TiNb2Mo3 (Cmm2), (100) in-plane biaxial strain of +3.6%, no out-of-plane cell relaxation / TPSS / density of states within about 0.2 eV of the Fermi level 1.121 states/eV per atom
LaNiBi (P6_3/mmc) / HSE06 / density of states within about 0.2 eV of the Fermi level 0.325 states/eV per atom / shear modulus (Hill average) 28.78 GPa / Young's modulus (Hill average) 76.95 GPa / elastic constant C11 127.3 GPa / elastic constant C12 89.99 GPa / elastic constant C13 49.97 GPa
Ag2Cd2InGa (Pm), (001) in-plane biaxial strain of +3.6%, no out-of-plane cell relaxation / HSE06 (remark: doubtful: it relaxed to a cell whose proportions differ from the given one's by over 8%) / density of states within about 0.2 eV of the Fermi level 0.307 states/eV per atom / energy relative to the unstrained cell 19.06 meV/atom / mean in-plane stress, positive in tension 3.724 GPa
Cs3In3Sb2 (R-3m) / HSE06 (remark: doubtful: the average over energy may be far from the value at the Fermi level itself, and can even change the other way) / density of states within about 0.2 eV of the Fermi level 0.921 states/eV per atom
PdPtSi2 (Pmn2_1) / LAK / density of states within about 0.2 eV of the Fermi level 0.253 states/eV per atom
Cr7Ge (Pm-3), (111) in-plane biaxial strain of +2%, no out-of-plane cell relaxation / HSE06 / density of states within about 0.2 eV of the Fermi level 0.472 states/eV per atom / energy relative to the unstrained cell 15.83 meV/atom / mean in-plane stress, positive in tension 10.57 GPa
LaTi2Si2C (P4/mmm) / PBEsol / density of states within about 0.2 eV of the Fermi level 0.440 states/eV per atom / shear modulus (Hill average) 97.94 GPa / Young's modulus (Hill average) 237.6 GPa / elastic constant C11 295.0 GPa / elastic constant C12 82.15 GPa / elastic constant C13 64.41 GPa
B2 CoSi, under uniaxial strain of +1.6% in the [001] direction, other dimensions fixed / r²SCAN (remark: doubtful: the average over energy may be far from the value at the Fermi level itself, and can even change the other way) / density of states within about 0.2 eV of the Fermi level 0.481 states/eV per atom
stannite Cu2MnSnSe4 (I-42m), -1% isotropic strain within the (001) plane / LDA / density of states within about 0.2 eV of the Fermi level 0.124 states/eV per atom / spin polarisation near the Fermi level 18.37 % / largest spin moment on one atom 4.556 μB
CrMoAs2 (Pmc21), at 4 GPa / HSE06 / density of states within about 0.2 eV of the Fermi level 0.385 states/eV per atom
ordered Sn0.25Ge0.75 (R3m) / vdW-DF2 / density of states within about 0.2 eV of the Fermi level 0.148 states/eV per atom
KSc2Cl6 (P-31m), with the lattice vectors of KSc2Br6 / PBEsol / density of states within about 0.2 eV of the Fermi level 1.168 states/eV per atom
AlSe (Fm-3m) / r2SCAN+SOC / density of states within about 0.2 eV of the Fermi level 0.433 states/eV per atom / mean Fermi velocity 8.680 10⁵ m/s
Ag2InSnSb2 (R3m), -2.25% axial strain in the [0001] direction / BEEF-vdW / density of states within about 0.2 eV of the Fermi level 0.428 states/eV per atom / energy relative to the unstrained cell 0.610 meV/atom / uniaxial stress, positive in tension -0.475 GPa
ReFeAl (I4mm) / LDA / density of states within about 0.2 eV of the Fermi level 0.901 states/eV per atom / mean Fermi velocity 1.751 10⁵ m/s
Co6BGa2 (P-62m), FM ordering / PBEsol+SOC / density of states within about 0.2 eV of the Fermi level 1.296 states/eV per atom / largest spin moment on one atom 1.068 μB / largest orbital moment on one atom, in size 0.078 μB
La4Pd2Zn2BC (I4/mmm), +1.2% axial strain in the [100] direction / MS0 / density of states within about 0.2 eV of the Fermi level 0.569 states/eV per atom
TiNbBi (P4/nmm) / r²SCAN / density of states within about 0.2 eV of the Fermi level 0.491 states/eV per atom
IrB (Cmcm), on the lattice of NiB / r²SCAN / density of states within about 0.2 eV of the Fermi level 0.242 states/eV per atom / mean Fermi velocity 6.550 10⁵ m/s / Drude plasma energy (mean over directions) 6.258 eV / resistivity times mean free path, ρλ (mean over directions) 9.392 10⁻¹⁶ Ω m²
Cs2MoBr5I (I4mm), on the lattice of Rb2MoBr5I / LDA / density of states within about 0.2 eV of the Fermi level 0.637 states/eV per atom / spin polarisation near the Fermi level 100 % / largest spin moment on one atom 1.600 μB
YFe2GeP (I4mm) / LDA / density of states within about 0.2 eV of the Fermi level 0.569 states/eV per atom
L21-TiNi2Al / HSEsol / density of states within about 0.2 eV of the Fermi level 0.614 states/eV per atom / mean Fermi velocity 3.869 10⁵ m/s
Zr2Ag3(110) surface (I4/mmm), t_film = 9.5 Å / r²SCAN / density of states within about 0.2 eV of the Fermi level 0.739 states/eV per atom
BaRh2B2 (I4/mmm) / MS-PBEl / density of states within about 0.2 eV of the Fermi level 0.236 states/eV per atom